linear response in r2SCAN gives CaNiCuP2 (I-4m2) an electron-phonon coupling λ in r2SCAN of 0.21.